At the DFT (PBEsol) level, V3Al [Pm-3n] shows a DOS near EF (about ±0.4 eV) of 1.470 states/eV per atom, a spin polarization near the Fermi level of -3.87 % and a largest single-site spin moment (m_max) of 0.180 Bohr magnetons.

At the DFT (r2SCAN) level, Zr3WO8 [P1] shows a DOS near EF (about ±0.4 eV) of 0.367 states/eV per atom.

At the DFT (r2SCAN) level, a Cd_Zn center in BaIrZnIn [R3m] (1 in 8) shows a DOS near EF (about ±0.4 eV) of 0.562 states/eV per atom.

According to hybrid DFT (HSE06), a V_La^0 center in La3Y2Sn3 [P63/mcm] (32-atom cell) has a DOS near EF (about ±0.4 eV) of 0.684 states/eV per atom.

At the DFT (PBEsol) level, ordered Ta0.5Nb0.5Fe2 [P-3m1] (remark: doubtful) shows a DOS near EF (about ±0.4 eV) of 1.289 states/eV per atom, a spin polarization near the Fermi level of 0.34 % and a largest single-site spin moment (m_max) of 0.888 Bohr magnetons.

According to MS-B86bl, VCrSnC [P-3m1] has a DOS near EF (about ±0.4 eV) of 0.645 states/eV per atom, a spin polarization near the Fermi level of 15.31 % and a largest single-site spin moment (m_max) of 1.475 Bohr magnetons.

According to SCAN+rVV10, IrRuO4 [Cmmm] (1 + 1 superlattice) has a DOS near EF (about ±0.4 eV) of 0.437 states/eV per atom.

According to DFT (PBEsol), Ta5MoPt2 [P-4m2] has a DOS near EF (about ±0.4 eV) of 0.984 states/eV per atom, a Voigt–Reuss–Hill shear modulus of 103.5 GPa, an E_VRH of 272.8 GPa, a highest Γ-point phonon frequency of the simulation cell of 243.5 cm⁻¹, a ΔH_mix relative to Mo3Pt (Pm-3n) and Ta3Pt (Pm-3n) of -12.87 meV/atom and a Poisson's ratio (Voigt–Reuss–Hill average) of 0.318.

According to DFT (PBEsol), Pt2CoNiCu2Al4 [Cm] has a DOS near EF (about ±0.4 eV) of 0.564 states/eV per atom, a Voigt–Reuss–Hill shear modulus of 51.54 GPa, an E_VRH of 139.4 GPa, a highest Γ-point phonon frequency of the simulation cell of 401.8 cm⁻¹, a ΔH_mix relative to PtNiCuAl2 (P3m1) and PtCoCuAl2 (P3m1) of 0.422 meV/atom and a Poisson's ratio (Voigt–Reuss–Hill average) of 0.352.

According to HSE12s, Ir10NiPt [I4/mmm] has a DOS near EF (about ±0.4 eV) of 0.722 states/eV per atom and a ΔH_mix relative to Ir5Pt (P4/mmm) and Ir5Ni (P4/mmm) of 4.767 meV/atom.

According to DFT (PBEsol), IrCo6Pt [P-6m2] has a DOS near EF (about ±0.4 eV) of 1.113 states/eV per atom, a spin polarization near the Fermi level of -15.84 % and a largest single-site spin moment (m_max) of 1.679 Bohr magnetons.

According to HSEsol, a Pb_Sn center in V3Sn [P4/mmm] (1 in 8) has a DOS near EF (about ±0.4 eV) of 0.648 states/eV per atom.

According to rVV10, ZrTa3Si4Te4 [I4mm] has a DOS near EF (about ±0.4 eV) of 0.396 states/eV per atom, a Voigt–Reuss–Hill shear modulus of 31.31 GPa, an E_VRH of 79.01 GPa, a highest Γ-point phonon frequency of the simulation cell of 398.7 cm⁻¹, a ΔH_mix relative to TaSiTe (P4/nmm) and ZrSiTe (P4/nmm) of 5.650 meV/atom and a Poisson's ratio (Voigt–Reuss–Hill average) of 0.262.

According to r²SCAN+D3(BJ), SrGa2Al [Pnma] has a DOS near EF (about ±0.4 eV) of 0.287 states/eV per atom.

According to hybrid DFT (HSE06), a Nb_Ti center (15-fold site) in Ti3Pt2Si3 [Cmcm] (1 in 18) has a DOS near EF (about ±0.4 eV) of 0.394 states/eV per atom.

At the HSE03 level, a V_Mg^0 center (next to 2 In and 10 Mg) in Mg8In [I4/mmm] (27-atom cell) shows a DOS near EF (about ±0.4 eV) of 0.395 states/eV per atom.